crystal	space group	case	theory	remark	result
C14H9ClF2O2S	P-1	-	r²SCAN+rVV10	-	formation energy -0.23 eV/atom
ordered CoAsSe0.25S0.75	R3	-	evGW0@PBEsol	-	calculated band gap 1.33 eV
CrFeP	Pnma	-	r2SCAN	-	distance to the next valence band of its spin 0.05 eV
orthorhombic ZrGeTe4 (010) on top of orthorhombic lanthanum chromite (100)	-	-	r²SCAN+rVV10 with HSE06 band edges	-	valence offset (film less substrate) 1.53 eV; conduction offset (film less substrate) -2.24 eV
fcc platinum (111)/cubic Laves phase YNi2 (111) interface	-	-	r²SCAN+rVV10	-	work of separation 4.77 J/m²; shortest distance across 2.46 Å; contact potential 2.58 eV
P2Se7Sr	P21	no spin	r2SCAN	-	formation energy -0.52 eV/atom
amorphous Al2O3-HfO2-Ta2O5 (molar ratio 40.9:48.5:10.6)	-	-	r²SCAN+rVV10	a learned potential made the glass	mean Born charge (Al) 2.95 e; mean Born charge (Hf) 4.78 e; mean Born charge (O) -2.15 e; mean Born charge (Ta) 5.42 e
Al3BaSr2Zn6	P4/mmm	-	r2SCAN	-	bulk modulus 44 GPa
Cl6NiRbSc	P312	-	HSE06	-	calculated band gap 4.59 eV
ordered AlTiTa0.625Nb0.375O6	Cm	-	r2SCAN	-	calculated band gap 2.57 eV
MoSi2-type Zr2Pd	I4/mmm	(103) surface	r2SCAN	-	work function 3.85 eV
Hf2S2Se4V	P3m1	-	MS1	doubtful: it includes the strain energy of another functional's geometry	formation energy -1.18 eV/atom